DFT results

| formula | space group | case | experiment | theory | remark | net magnetization [μB/atom] |
|---|---|---|---|---|---|---|
| triclinic TiGe2F9 | P-1 | - | - | r2SCAN | - | 0.00 |
| orthorhombic CoPt2Zn8 | Immm | - | - | r2SCAN | - | 0.00 |
| cubic CsNa2Sb | Fm-3m | - | - | HSE06+D3 | - | 0.00 |
| (001)-oriented orthorhombic ZnVO3 surface | Pnma | 7.5 Å film | - | PBEsol | - | 0.20 |
| ZrWSe4 | P312 | - | - | r2SCAN+rVV10 | - | 0.00 |
| Ag2CuPuCl8 | P-1 | - | - | r2SCAN+rVV10 | - | 0.00 |
| trigonal TlGa11As12 | P3m1 | - | - | r2SCAN | - | 0.00 |
| MgZrAs2 | R-3m | - | - | r2SCAN | - | 0.00 |
| orthorhombic Pb3Se4 | I212121 | - | - | r2SCAN+rVV10 | - | 0.00 |
| tetragonal MnZnS2 | P-4m2 | on the lattice of MnZnSe2 | - | rVV10 | - | 0.00 |
| monoclinic BaCoInO4 | P21/c | - | - | r2SCAN+U | - | 0.00 |
| orthorhombic Ca2VO3 | Immm | -1.6% uniaxial strain along [010] | - | r2SCAN+D3(BJ) | - | 0.00 |
| cubic CaCu3Co4O12 | Im-3 | - | - | r2SCAN | - | 0.05 |
| CsAg2CeCl6 | R-3 | - | - | r2SCAN+U | - | 0.10 |
| Cs2CoNpO6 | I4/mmm | - | - | r2SCAN+U | - | 0.00 |
| monoclinic Co2Pd3 | C2/m | - | - | r2SCAN | - | 0.99 |
| NaBiTeSe | R3m | - | - | HSE06+D3 | - | 0.00 |
| Cu6VWSe8 | F-43m | - | - | r2SCAN | - | 0.06 |
| cubic CsUS3 | Pm-3m | - | - | r2SCAN+rVV10 | - | 0.00 |
| trigonal Cr2Os6C | P-3m1 | - | - | r2SCAN | - | 0.00 |
| rhombohedral Sr3Th3PuN8 | R-3m | - | - | r2SCAN | - | 0.00 |
| trigonal CsRbNpF6 | P-31c | - | - | r2SCAN | - | 0.00 |
| orthorhombic CuNi2PtO5 | Cmmm | - | - | r2SCAN+U | the magnetic order is undecided | 0.00 |
| rhombohedral PtSiO4 | R-3m | - | - | r2SCAN | - | 0.00 |
| MnFeBr6 | C2/c | - | - | r2SCAN+U+rVV10 | - | 0.00 |
| orthorhombic InSbO3 | Pna21 | - | - | r2SCAN | - | 0.00 |
| triclinic copper selenate (CuSeO4) | P-1 | - | - | r2SCAN+U | - | 0.00 |
| monoclinic Ni26IrPt4AuGe30BAs | Pm | - | - | r2SCAN | - | 0.00 |
| inverse Heusler Fe2CoGa | - | - | Fe2CoGa (L2_1, Fm-3m): saturation moment per atom = 1.27 μB | MS2 | in its own antiferromagnetic order | 0.00 |
| orthorhombic CsBiMgSe3 | Cmcm | - | - | r2SCANh | - | 0.00 |
| CdZn4Te4S | I-4 | - | - | r2SCAN+rVV10 | - | 0.00 |
| Bi2GeTe4 | R-3m | - | - | r2SCAN | - | 0.00 |